DFT results

NiLiNaP$_{2}$ (space group Cmcm); r2SCAN; ρ: 3.00 g/cm³; E$_{coh}$: 3.39 eV/atom
GaCr$_{2}$Sc (space group Fm$\bar{3}$m); HSE06+D3; theoretical E$_{g}$: 1.1 eV